First-principles data

With HSEsol, we obtain for orthorhombic Sn$_{2}$In$_{3}$Au$_{3}$Pt$_{2}$Zr$_{5}$ (Imm2) a theoretical band gap of 0.88 eV.
With r2SCAN, we obtain for BaZn4Sn3 (P4/mmm) a mean Bader charge (Ba) of 1.26 e, a mean Bader charge (Zn) of 0.02 e and a mean Bader charge (Sn) of -0.44 e.
With r2SCAN+rVV10, we obtain for La6Ge2SbSe3 (C2/m) a field gradient Vzz (Ge) of 0.97 ×10²¹ V/m², a field gradient's asymmetry (Ge) of 0.43, a quadrupole coupling size (Ge) of 4.61 MHz, a highest NQR line (Ge) of 0.757 MHz, a field gradient Vzz (Sb) of 2.37 ×10²¹ V/m² and a field gradient's asymmetry (Sb) of 0.62.
With HSE06, we obtain for the (100) cubic Ca$_{3}$AsN surface (Pm$\bar{3}$m) (outermost layer half a plane of Ca$_{2}$N, subsurface CaAs, from the bulk band edges) a surface electron affinity of 0.94 eV.
Calculations on trigonal MoWSe$_{3}$S (P3m1) with r2SCAN+rVV10 yield a volume of 20.0 Å³ per atom.
Calculations on triclinic PdSi$_{3}$P$_{2}$ (P1) with r2SCAN + spin-orbit coupling (remark: The undoped crystal's own electrons and holes change the coefficient by 10 μV/K or more up to 10¹⁸ per cm³ at 300 K, up to 10¹⁹ at 600 K and up to 10²⁰ at 900 K, and the second set's often at heavier doping and lower temperature too. Those values, of which some even have their sign reversed, hang on the gap, and on giving electrons and holes the same relaxation time. r2SCAN usually makes a gap too narrow. HSE06 gives these bands a gap of 0.35 eV) yield a undoped conductivity over relaxation time (third, 300 K) of 0.054 ×10¹⁸ per Ω m s, a undoped conductivity over relaxation time (third, 600 K) of 0.45 ×10¹⁸ per Ω m s and a undoped conductivity over relaxation time (third, 900 K) of 1.4 ×10¹⁸ per Ω m s.
With r2SCAN, we obtain for orthorhombic Al$_{2}$Ag$_{3}$Sr (Cmcm) a mean Bader basin volume (Sr) of 21.2 Å³, a mean Bader basin volume (Ag) of 27.0 Å³ and a mean Bader basin volume (Al) of 13.1 Å³.
With PBEsol, we obtain for rhombohedral ZnCd$_{3}$S$_{3}$Se (R3m) (remark: doubtful) a mean electronic relative permittivity of 6.736, a mean lattice thermal conductivity at 300 K of 8.497 W/(m K), a lattice thermal conductivity across the c axis at 300 K of 8.293 W/(m K), a lattice thermal conductivity along the c axis at 300 K of 8.904 W/(m K), a mean lattice thermal conductivity at 300 K with a single isotope of each element of 8.694 W/(m K) and a long-wavelength refractive index (mean over directions) of 2.595.
In experiments on ZrW2O8 (P213), the band gap is 4.0 eV (powder). With HSE06, we obtain for ZrW2O8 (P-1) a theoretical least direct gap of 3.95 eV.
Calculations on orthorhombic PuAg$_{2}$SrF$_{8}$ (Pmmm) with r2SCAN+U yield a volume of 15.5 Å³ per atom.
With DD-RSH-CAM, we obtain for the N vacancy in tetragonal Ca$_{2}$GeSiN$_{4}$ (I$\bar{4}$) a transition level above valence band (+3/+2) of 1.38 eV, a transition level below conduction band (+3/+2) of 4.17 eV, a transition level above valence band (+2/+1) of 1.50 eV, a transition level below conduction band (+2/+1) of 4.06 eV, a transition level above valence band (+1/0) of 3.62 eV and a transition level below conduction band (+1/0) of 1.94 eV.
With r2SCAN, we obtain for monoclinic RuCuCsF$_{6}$ (C2/c) an electron mass (along c) of 9.4 m_e.